First-principles data

DFT (r2SCAN) run on orthorhombic Hf3SiN in Cmcm, No. 63 finished: particle elongation (Gibbs–Wulff construction) = 1.18, flatness of the Wulff construction = 1.03, percentage area of the main crystallographic form in the equilibrium habit = 52.4 %, surface energy weighted by Wulff facet area fractions = 2.05 J m⁻², formation energy of a 5 nm nanoparticle = -0.978 eV atom⁻¹, Wulff shape sphericity Ψ = 0.91